Computed values

HSE06 run on Zn2GeSiAs4 (I-4), (001) surface, ending in half a plane of ZnGe over 2 As, from the bulk band edges finished: surface ionization energy = 4.58 eV
r2SCAN run on hcp Tb (P63/mmc) finished: net moment without 4f moments = 0.00 μB per formula unit
r2SCANh run on monoclinic rubidium tetratitanate (C2/m, #12) finished: electronic permittivity = 3.89, lowest optical vibration at Γ = 59 cm⁻¹, highest vibration at Γ, with the longitudinal shift = 964 cm⁻¹
HSE06 run on orthorhombic CsRbCaBrI3 (Imm2, #44) finished: theoretical band gap = 4.84 eV